C18H20Ag2N4O6S2 (P-1, triclinic) / r²SCAN+rVV10 / hull distance: 240 meV per atom / cohesive energy per atom: 4.74 eV atom⁻¹ / theoretical density: 2.18 g/cc
β′-europium molybdate / DFT-r2SCAN / hull distance: 10 meV per atom / cohesive energy per atom: 5.76 eV atom⁻¹ / theoretical density: 4.41 g/cc
Sr3PbH2 (Cmcm) / r²SCAN+rVV10 / hull distance: 0.0 meV per atom / cohesive energy per atom: 2.97 eV atom⁻¹ / theoretical density: 4.84 g/cc / formation energy with SOC: -0.708 eV atom⁻¹
β-TiCl3 (P63/mcm) / r²SCAN+U+rVV10 / hull distance: 32 meV per atom / theoretical density: 2.62 g/cc; vs lab value: TiCl3 (hexagonal): density 2.64 g/cm³ (298 K)
CuMnSbO6 (P42nm) / r²SCAN+U / hull distance: 61 meV per atom / theoretical density: 6.09 g/cc / formation energy with SOC: -1.368 eV atom⁻¹
Tl2HgUCl6 (P1) / r²SCAN+U / hull distance: 54 meV per atom / theoretical density: 4.67 g/cc
NaGaSiO4 (P63) / DFT-r2SCAN / hull distance: 0.0 meV per atom / cohesive energy per atom: 5.37 eV atom⁻¹ / theoretical density: 3.39 g/cc
C17H11N5O2 (P-1, triclinic) / r²SCAN+rVV10 / hull distance: 351 meV per atom / cohesive energy per atom: 5.28 eV atom⁻¹ / theoretical density: 1.59 g/cc
CsK2AgO2 (I4/mmm) / r²SCAN+rVV10 / hull distance: 15 meV per atom / cohesive energy per atom: 3.00 eV atom⁻¹ / theoretical density: 4.19 g/cc
AuK4OCl (Cmcm, orthorhombic) / r²SCAN+rVV10 / hull distance: 49 meV per atom / cohesive energy per atom: 2.87 eV atom⁻¹ / theoretical density: 3.24 g/cc / formation energy with SOC: -1.183 eV atom⁻¹
MgCaK2H6 (Fm-3m, cubic) / DFT-r2SCAN / hull distance: 32 meV per atom / cohesive energy per atom: 2.37 eV atom⁻¹ / theoretical density: 1.65 g/cc
CsBiSnS3 (P21/m) / r²SCAN+rVV10 / hull distance: 34 meV per atom / cohesive energy per atom: 3.45 eV atom⁻¹ / theoretical density: 4.81 g/cc / formation energy with SOC: -0.715 eV atom⁻¹
AuMnBr4 (P-1, triclinic) / r²SCAN+U+rVV10 / hull distance: 80 meV per atom / theoretical density: 5.64 g/cc / formation energy with SOC: -0.618 eV atom⁻¹
Cu2LuLiF8 (I422, tetragonal) / r²SCAN+U / hull distance: 31 meV per atom / theoretical density: 5.60 g/cc
RhGeS (P21, monoclinic) / DFT-r2SCAN / hull distance: 16 meV per atom / cohesive energy per atom: 4.68 eV atom⁻¹ / theoretical density: 6.99 g/cc
NaInTiCl6 (P312) / r²SCAN+U+rVV10 / hull distance: 101 meV per atom / theoretical density: 2.71 g/cc
UFeI6 (C2/m, monoclinic) / r²SCAN+U+rVV10 / hull distance: 0.0 meV per atom / theoretical density: 5.49 g/cc / formation energy with SOC: -0.819 eV atom⁻¹
sodium hexafluorogallate (R-3, rhombohedral) / DFT-r2SCAN / hull distance: 13 meV per atom / cohesive energy per atom: 4.15 eV atom⁻¹ / theoretical density: 3.36 g/cc
PbThP2O8 (P-1, triclinic) / DFT-r2SCAN / hull distance: 0.0 meV per atom / cohesive energy per atom: 6.00 eV atom⁻¹ / theoretical density: 6.81 g/cc / formation energy with SOC: -2.777 eV atom⁻¹
beta-krypton difluoride (P42/mnm, tetragonal) / r²SCAN+rVV10 / hull distance: 19 meV per atom / cohesive energy per atom: 0.73 eV atom⁻¹ / theoretical density: 3.51 g/cc; vs lab value: KrF2 (solid): density 3.24 g/cm³ (tetragonal, calculated from lattice constants, X-ray)
Np(BF4)3 (P63/m) / DFT-r2SCAN / hull distance: 0.0 meV per atom / cohesive energy per atom: 5.44 eV atom⁻¹ / theoretical density: 3.97 g/cc / formation energy with SOC: -3.332 eV atom⁻¹
LiFeAsO7C (P1, triclinic) / r²SCAN+U / hull distance: 106 meV per atom / theoretical density: 3.10 g/cc
Fe4MnZnO8 (F-43m, cubic) / r²SCAN+U / hull distance: 0.0 meV per atom / theoretical density: 5.12 g/cc; vs lab value: Mn0.5Zn0.5Fe2O4 (alloy, spinel, Fd-3m): density 5240.5 kg/m³ (powder, nanostructure, X-ray density, nanocrystalline, nominal composition, secondary Fe2O3 phase present, X-ray diffraction)
Fe2Rb4S5 (P-1, triclinic) / r²SCAN+rVV10 / hull distance: 0.0 meV per atom / cohesive energy per atom: 3.74 eV atom⁻¹ / theoretical density: 3.29 g/cc
MoMg3H6 (R-3, rhombohedral) / DFT-r2SCAN / hull distance: 62 meV per atom / cohesive energy per atom: 2.65 eV atom⁻¹ / theoretical density: 3.06 g/cc
C4H4Mo2N2O6 (Pbca) / r²SCAN+rVV10 / hull distance: 180 meV per atom / cohesive energy per atom: 5.30 eV atom⁻¹ / theoretical density: 3.11 g/cc
PbTlIrH6 (P3m1, trigonal) / DFT-r2SCAN / hull distance: 0.0 meV per atom / cohesive energy per atom: 2.90 eV atom⁻¹ / theoretical density: 8.46 g/cc / formation energy with SOC: 0.033 eV atom⁻¹
Fr2NpBr6 (Fm-3m) / r²SCAN+rVV10 / hull distance: 0.0 meV per atom / theoretical density: 5.69 g/cc / formation energy with SOC: -1.914 eV atom⁻¹
Ac6AsP5 (C2/m) / r²SCAN+rVV10 / hull distance: 1 meV per atom / cohesive energy per atom: 5.40 eV atom⁻¹ / theoretical density: 7.01 g/cc / formation energy with SOC: -1.748 eV atom⁻¹
ZrMgBa2Se5 (Cmc21, orthorhombic) / r²SCAN+rVV10 / hull distance: 38 meV per atom / cohesive energy per atom: 4.78 eV atom⁻¹ / theoretical density: 5.10 g/cc
GeNb2Te4 (P21/c, monoclinic) / r²SCAN+rVV10 / hull distance: 0.0 meV per atom / cohesive energy per atom: 4.50 eV atom⁻¹ / theoretical density: 6.90 g/cc / formation energy with SOC: -0.543 eV atom⁻¹
LuCd2SbO6 (R3) / DFT-r2SCAN / hull distance: 0.0 meV per atom / cohesive energy per atom: 4.69 eV atom⁻¹ / theoretical density: 7.98 g/cc / formation energy with SOC: -2.078 eV atom⁻¹